{"formula": "Ca4Ir7Sb6", "sg": "Im-3m", "xc": "r2SCAN", "total e–ph coupling constant": 0.39, "proportion of the total e-ph coupling strength λ carried by the three lowest-lying branches [%]": 8, "critical temperature for superconductivity [K]": 0.21, "superconducting Tc from anisotropic theory [K]": 0.29, "McMillan T_c [K]": 0.24, "critical temperature T_c estimated with the Allen–Dynes equation [K]": 0.24}
{"formula": "film of P2_12_12_1 silver metagermanate (001) on P2_1/m Zn3Mo2O9(10-2)", "xc": "r2SCAN+rVV10 with HSE06 band edges", "hole barrier from Ag2GeO3 into Zn3Mo2O9 [eV]": 1.33, "electron barrier from Zn3Mo2O9 into Ag2GeO3 [eV]": -1.83}
{"formula": "CGe9", "sg": "R3m", "case": "+1.6% [0001] uniaxial strain", "xc": "r2SCAN", "a-axis lattice constant [Å]": 3.874, "length of lattice vector c [Å]": 48.32, "ρ_calc [g/cm3]": 5.280, "⟨d_NN⟩ [Å]": 2.320, "min. Ge–1NN distance [Å]": 1.999, "maximum first-shell Ge–neighbour separation r_max [Å]": 2.487}
{"formula": "MgV2O4", "sg": "I41/amd", "case": "at 2.5 GPa", "xc": "N12", "net magnetization [μB per atom]": 0.00}
{"formula": "NiPtSc2", "sg": "Fm-3m", "case": "double counting: fixed, kelvin: 600", "xc": "r2SCAN+DMFT at 600 K with a fixed double counting, paramagnetic", "PM-state E_gap (DMFT) [eV]": 0.0, "DMFT mass enhancement": 1.10, "linear specific-heat coefficient γ (DMFT, per f.u.) [mJ/(mol K²)]": 6.1, "largest PM-state long-lived site magnetic moment along one axis calculated with DMFT [μ_B]": 0.07, "maximum root-mean-square z component of the instantaneous local moment in DMFT [μ_B]": 0.97}
{"formula": "hexagonal chromium monohydride", "sg": "P6_3/mmc", "xc": "r2SCAN", "formation energy [eV atom⁻¹]": 0.04, "experimental value": "formation enthalpy = -6 kJ/mol (298 to 423 K)"}
{"formula": "CsNbO3 (caesium niobate)", "sg": "R3m", "case": "lattice fixed to that of TlNbO3", "xc": "HSE06", "lowest zone-center optical phonon frequency (negative if imaginary) [cm^-1]": 173.5}
{"formula": "Cd3MgTe4", "sg": "I-42m", "xc": "r2SCAN+rVV10 and r2SCAN", "phonon frequency ω of the mode with the highest Raman intensity [cm^-1]": 56, "percentage of the total Raman spectral area in the strongest line": 39, "differential Raman cross section per unit volume of the strongest line [×10⁻⁹ per cm per sr]": 270, "combined scattering efficiency of all Raman-active modes [×10⁻⁹ per cm per sr]": 680, "average electronic dielectric constant": 6.67}